{"compound": "BaTi(AsO4)2", "space_group": "C2/m", "method": "r2SCAN", "remark": "without LO-TO splitting", "top optical phonon [cm-1]": 946}
{"compound": "Rb3PaGe2Te6", "space_group": "C2/m", "method": "r²SCAN+rVV10", "band centre from the valence band top (filled shells, Ge 4s) [eV]": -6.56, "electrons per atom (filled shells, Ge 4p)": 2.0, "electrons per atom (filled shells, Te 5s)": 1.7, "band centre from the valence band top (filled shells, Te 5s) [eV]": -10.24, "electrons per atom (filled shells, Te 5p)": 4.5, "band centre from the valence band top (filled shells, Te 5p) [eV]": -1.65}